Crystal	Symmetry	System	Functional	Result	experiment
tetragonal Ti₃Ag₄	I4/mmm, #139	-	r2SCAN meta-GGA	energy above the convex hull 53 meV/atom; cohesive energy E_c 3.64 eV/atom; density of states at the Fermi level 0.43 per eV per atom; unrenormalised electronic heat capacity coefficient 7.00 mJ/(mol K²); theoretical density 8.08 g/cm3	-
K2NiBr5	P4/mmm	-	r2SCAN+U+rVV10	energy above the convex hull 101 meV/atom; density of states at the Fermi level 0.25 per eV per atom; unrenormalised electronic heat capacity coefficient 4.80 mJ/(mol K²); theoretical density 3.61 g/cm3	-
triclinic CaMg₇V₈O₁₆	P1̄, #2	-	a learned potential, harmonic, at constant volume, without any electrons' part, on a structure that the potential relaxed and DFT didn't	harmonic heat capacity at 298 K by a learned potential 611 J/(mol K)	-
rhombohedral La₂NF	R3̄m, #166	-	r2SCAN meta-GGA	energy above the convex hull 60 meV/atom; cohesive energy E_c 5.66 eV/atom; density of states at the Fermi level 0.31 per eV per atom; unrenormalised electronic heat capacity coefficient 2.96 mJ/(mol K²); theoretical density 7.04 g/cm3	-
orthorhombic Sc₂MnNiGa₄	Amm2, #38	-	r2SCAN meta-GGA	energy above the convex hull 58 meV/atom; cohesive energy E_c 3.97 eV/atom; density of states at the Fermi level 0.31 per eV per atom; unrenormalised electronic heat capacity coefficient 5.92 mJ/(mol K²); theoretical density 6.23 g/cm3	-
hexagonal Mg₂IrSn	P6₃/mmc, #194	-	r2SCAN meta-GGA	energy above the convex hull 0.0 meV/atom; cohesive energy E_c 3.90 eV/atom; density of states at the Fermi level 0.37 per eV per atom; unrenormalised electronic heat capacity coefficient 3.52 mJ/(mol K²); theoretical density 7.79 g/cm3; ΔE_f with SOC -0.441 eV/atom	-
tetragonal Zr₅Al₃	I4/mcm, #140	-	r2SCAN, quasi-harmonic to first order, at constant pressure, with the electrons' part, if any	constant-pressure heat capacity C_p at 300 K computed with the r2SCAN functional 190.4 J/(mol K)	-
monoclinic Sc₆IrZn₃	P2₁/m, #11	-	r2SCAN meta-GGA	energy above the convex hull 56 meV/atom; cohesive energy E_c 4.04 eV/atom; density of states at the Fermi level 0.60 per eV per atom; unrenormalised electronic heat capacity coefficient 14.2 mJ/(mol K²); theoretical density 5.69 g/cm3; ΔE_f with SOC -0.468 eV/atom	-
MgSe	Cmc21	-	DFT (PBEsol)	coefficient of linear expansion at 300 K averaged over the three principal axes 3.794 ×10⁻⁶ K⁻¹; macroscopic Grüneisen parameter at 300 K 0.374; heat capacity at constant pressure (300 K) 46.06 J/(mol K); entropy at 298.15 K 66.94 J/(mol K)	MgSe (phase not stated): standard entropy = 62.8 J/(mol K) (298 K); MgSe (rock salt, Fm-3m): heat capacity = 47.98 J/(mol K) (298 K)
monoclinic Mg₃Au₂Al₅	C2/c, #15	-	PET-MAD, harmonic, at constant volume, on a structure that the potential relaxed and DFT didn't	harmonic heat capacity at 298 K by a learned potential 226 J/(mol K)	-
monoclinic CuNiV₄O₁₂	C2, #5	-	r2SCAN+U	isochoric heat capacity C_V at T = 50 K 58 J/(mol K); isochoric heat capacity C_V at T = 100 K 149 J/(mol K); isochoric heat capacity C_V at T = 200 K 265 J/(mol K); isochoric heat capacity C_V at T = 298 K 328 J/(mol K); isochoric heat capacity C_V at T = 600 K 405 J/(mol K); isochoric heat capacity C_V at T = 1000 K 432 J/(mol K)	-
hexagonal IrCo₅	P6̄2m, #189	+1.2% shear strain between [1-100] and [0001]	PBEsol+DMFT	electronic specific heat coefficient 68.58 mJ/(mol K²)	-